Computed values

With r²SCAN+U+rVV10, we obtain for trigonal Cd2MnI6 (P-31m) an electron density of states mass of 2.1 m_e, an effective density of conduction states at 300 K of 7.8e+19 per cm³, a distance to the next conduction band of its spin of 0.10 eV, a hole mass of 1.8 m_e, a hole density of states mass of 4.9 m_e and an effective density of valence states at 300 K of 2.7e+20 per cm³.